HgCdSeS [R3m], Se vacancy / the study of a defect in DD-RSH-CAM (with r²SCAN+rVV10's lattice and size correction) / defect's donor level by DD-RSH-CAM, below the conduction-band bottom: 0.18 eV / defect's deepest level by DD-RSH-CAM, from the nearer band edge: 0.18 eV